DFT results

At the HISS level, AgCoBa$_2$C [#123] shows a theoretical band gap of 0.00 eV.

At the DD-r2SCANH level, HfLu$_2$MgO$_6$ [#146] shows a theoretical band gap of 7.38 eV.

According to HSE06, Sc3HgN [Pm-3m] has a theoretical band gap of 0.00 eV.

According to HSE06, Cs$_2$H$_2$SeS [#6] has a theoretical band gap of 3.93 eV.

At the GGA-PBEsol level, Ni3Co [P63/mmc] (-2.4% biaxial strain in the (0001) plane) shows a theoretical band gap of 0.00 eV.

According to r²SCAN, Cu$_4$YSi$_2$ [#65] has a theoretical band gap of 0.00 eV.

At the HSE06 level, Mn$_3$Pb$_2$O$_8$ [#12] shows a theoretical band gap of 2.08 eV.

According to HSE06, Pb$_3$InPd$_2$ [#42] has a theoretical band gap of 0.00 eV.

According to HSE06, tetragonal barium dioxide has a theoretical band gap of 3.82 eV.

According to DD-PBE0, AlScN$_2$ [#160] has a theoretical band gap of 4.24 eV.

According to GW (G0W0 from r2SCAN), CaSr$_5$O$_6$ [#12] has a theoretical band gap of 5.70 eV.

At the HSE06+D3 level, SrSiAs$_2$ [#122] shows a theoretical band gap of 1.28 eV.

At the HSE06 level, YLaSrO$_4$ [#62] shows a theoretical band gap of 4.85 eV.

According to r²SCAN, Al$_4$PdIr [#12] has a theoretical band gap of 0.00 eV.

At the HSE06 level, TcCa$_4$N$_5$ [#79] shows a theoretical band gap of 1.94 eV.

According to HISS, PdV$_8$ [#139] has a theoretical band gap of 0.00 eV.